Computed values

Compound	Space group	Case	Functional	Remark	Result
Li2SiS3	Cmc21	at 8 GPa	r2SCAN+D3(BJ)	-	volume 16.6 Å³/atom
RbY(SO4)2	P-3	-	DFT-HSE06	-	computed least direct gap 7.63 eV; computed band gap with spin-orbit coupling 7.62 eV
Zr3Cu4Ga4	Immm	-	DFT-r2SCAN	metallic, and in good metals electrons carry most of the heat	bulk over shear modulus 1.79; longitudinal sound speed 5.53 km/s; transverse sound speed 3.13 km/s; mean sound speed 3.48 km/s; Debye temperature 413 K; minimum lattice thermal conductivity 1.0 W/(m K)
non-crystalline Hf0.1818Si0.1818N0.1818O0.4545	-	interstitial C atom (C_i), mean over sites	DFT-HSE06	this method failed its lab check in oxides; a learned potential made the glass	transition level above valence band (+3/+2) 0.47 eV; transition level below conduction band (+3/+2) 3.92 eV; transition level above valence band (+2/+1) 2.45 eV; transition level below conduction band (+2/+1) 1.93 eV; transition level above valence band (+1/0) 2.09 eV; transition level below conduction band (+1/0) 2.29 eV